Computed values

TiSiP (P4/nmm)
functional: r2SCAN
volume: 14.7 Å^3/atom

LiNO3 (R-3c), under biaxial strain of +0.8% in the (0001) plane
functional: PBE+D4
volume: 10.0 Å^3/atom

PtPdP (P-62m)
functional: PET-OMat-S (machine-learned potential)
volume: 15.0 Å^3/atom

Li2TcN3 (C2/m)
functional: r2SCAN
volume: 9.2 Å^3/atom